Calculated properties

Formula, Space group, Theory, Electron effective mass for density of states calculations [m_e], Effective DOS Nc (T = 300 K) [cm^-3], Energy separation to the next conduction band of the same spin [eV], Effective mass of a hole (m*h) [m_e], Valence-band density-of-states effective mass [m_e], Valence band effective density of states Nv at 300 K [cm^-3]
MgNiP2O7, P21/c, r2SCAN+U, 30, 4.2e+21, 0.00, 10, 7.0, 4.7e+20